At the r2SCAN meta-GGA level, Y4CoSn8 (Pmm2, orthorhombic) (remark: metallic, and in good metals electrons carry most of the heat) shows a ratio of bulk modulus to shear modulus of 1.70, a P-wave velocity VP of 4.11 km s⁻¹, a transverse wave speed cT of 2.36 km s⁻¹, a mean acoustic wave velocity of 2.62 km s⁻¹, a TD of 267 K and a minimum lattice thermal conductivity of 0.58 W/(m·K).